First-principles data

formula	symmetry	theory	result
HgCdCs2Br6	P-3m1	PET-MAD-S 1.6 (machine-learned potential)	unit cell volume 355.3 Å³; number of atoms in the cell 10
Pd (palladium)	Fm-3m	rev-vdW-DF2	volume of the conventional unit cell 60.08 Å³; number of atoms in the cell 4; volume per atom 15.02 Å³
Ti3AlGa	Cm	PBEsol	unit cell volume (Z = 2) 158.0 Å³
Ho2PrLaSb2Se2	I4/mmm	r2SCAN	unit-cell volume (Z = 2) 461.3 Å³; volume per atom 28.83 Å³
Ac3La	Pm-3m	PBE	cell volume V 173.1 Å³; number of formula units Z 1
TaGaBa2O6	Fm-3m	MACE-MPA-0+D3(BJ) (machine-learned potential)	cell volume V 532.0 Å³; number of formula units Z 4
Ca2MgCd3	P63/mmc	r2SCAN	unit-cell volume (12 atoms) 305.5 Å³
CuVTiTa	Ama2	optB88-vdW	conventional cell volume 240.6 Å³; number of atoms in the cell 16
NbWS4	P-3m1	PBE+D3(BJ)	unit-cell volume 216.4 Å³; number of atoms in the cell 12
C5H8Se3	C2/c	PET-OMAD-S+D3(BJ) (machine-learned potential)	volume of the unit cell 744.9 Å³; number of atoms in the cell 64
TiSn2PtSe8	P2/m	HSE06+D3	unit cell volume (Z = 1) 295.9 Å³
Sc2Rh4SnGe	P4/nmm	HSE06	unit-cell volume 247.8 Å³; number of formula units Z 2
TaZrCN	R3m	r2SCAN	conventional cell volume (hexagonal axes) 142.1 Å³; number of formula units Z 3
TeClF5 (tellurium chloride pentafluoride)	P-1	r2SCAN+D4	volume of the unit cell (14 atoms) 246.0 Å³; volume per atom 17.57 Å³
GaY3N4	P3m1	PBE	cell volume V 132.9 Å³; number of atoms in the cell 8
SrZrO3 (SZO)	Imma	rigid-ion Morse (force field)	volume of the unit cell 282.0 Å³; number of atoms in the cell 20
AgBa2C	Pbam	r2SCAN	volume of the conventional unit cell (16 atoms) 577.0 Å³
ordered AgBr0.5I0.5	P4mm	PBE+D3(BJ)	unit-cell volume (4 atoms) 110.9 Å³; volume per atom 27.72 Å³
alpha-gallium telluride	-	LDA	volume of the conventional unit cell (24 atoms) 696.3 Å³; volume per atom 29.01 Å³
CoHfGe2	P4/nmm	r2SCAN	cell volume (Z = 2) 124.9 Å³; volume per atom 15.61 Å³
SiGe	P6_3/mmc	SCAN	unit cell volume 70.91 Å³; number of formula units Z 2; volume per atom 17.73 Å³
InGa3Al4N8	P3m1	r2SCAN	volume of the unit cell 182.4 Å³; number of formula units Z 1; volume per atom 11.40 Å³
Ni4Co2Mn	Cm	PBEsol	unit cell volume 145.0 Å³; number of atoms in the cell 14
TaW3	R-3m	SOGGA	unit-cell volume (hexagonal axes, Z = 3) 192.0 Å³